First-principles data

With HSE06+D3(BJ), we obtain for C4H6O2Te2 [P-1] a calculated smallest direct gap of 1.931 eV.